Calculated properties

| formula | symmetry | functional | remark | result |
|---|---|---|---|---|
| Sc2W3O12 | No. 13 | r²SCAN shifted to the HSE06 gap | - | long-wavelength refractive index 2.17; ε_inf 4.71; index of refraction n for 589 nm light 2.23; static electronic birefringence 0.115; double refraction for 589 nm light 0.127; Abbe coefficient 27 |
| I41/amd Mo2N(101) on F-43m Li2AgSb(110) | - | r²SCAN+rVV10 | this method failed a lab check: work of separation | work of separation 2.33 J/m2 |